DFT results

Q: What does MACE-MPA-0+D3(BJ) (machine-learned potential) give for CaMg2Se3 in P-3m1?
A: The conventional cell volume is 129.8 Å³, the number of atoms in the cell is 6 and the volume per atom is 21.63 Å³.

Task: estimate the PBE+U result for CuMnCrF6 in P-31c.
Answer: cell volume V (18 atoms) 230.4 Å³ and volume per atom 12.80 Å³

Task: estimate the r2SCAN result for Hf3Ni2Pd2As4 in Pm.
Answer: conventional cell volume 185.2 Å³ and number of formula units Z 1

Task: estimate the MACE-MPA-0+D3(BJ) (machine-learned potential) result for Y2O2IBr in C2/m.
Answer: conventional cell volume 534.1 Å³, number of formula units Z 4 and volume per atom 22.26 Å³

Task: estimate the r2SCAN result for V6GeAs in Pm-3.
Answer: conventional cell volume (8 atoms) 105.2 Å³

Task: estimate the r2SCAN result for CaZn2 in P63/mmc.
Answer: cell volume (12 atoms) 233.5 Å³ and volume per atom 19.46 Å³

Task: estimate the PET-OMat-S (machine-learned potential) result for Ag6CdGa in P4/mmm.
Answer: conventional cell volume (8 atoms) 144.5 Å³

Task: estimate the WC result for RbAg2RhF6 in R-3.
Answer: cell volume (hexagonal axes) 494.1 Å³ and number of formula units Z 3

Task: estimate the PET-OMat-S (machine-learned potential) result for CoCu2Sn in P4mm.
Answer: volume of the conventional unit cell (4 atoms) 56.19 Å³

Task: estimate the PBEsol result for Cd6ZnTe7 in R3m.
Answer: unit-cell volume (hexagonal axes, Z = 3) 1397 Å³

Q: What does PBEsol give for Nb7Au in P4/mmm?
A: The unit cell volume is 139.6 Å³ and the number of formula units Z is 1.

Q: What does r2SCAN+rVV10 give for Ag4TeSe5 in I4/m?
A: The cell volume is 429.2 Å³ and the number of atoms in the cell is 20.

Task: estimate the PET-MAD-S 1.6 (machine-learned potential) result for Ag2SnF6 in P-31m.
Answer: unit-cell volume 138.3 Å³ and number of formula units Z 1

Task: estimate the r2SCAN result for Li3BeBrF4 in R3m.
Answer: unit-cell volume (hexagonal axes) 374.5 Å³ and number of atoms in the cell 27

Task: estimate the r2SCAN+D4 result for Bi4Se3S3 in Pmc2_1.
Answer: volume of the conventional unit cell (20 atoms) 536.4 Å³

Q: What does r2SCAN give for BaBeSiO4 in P31c?
A: The cell volume is 181.7 Å³ and the number of atoms in the cell is 14.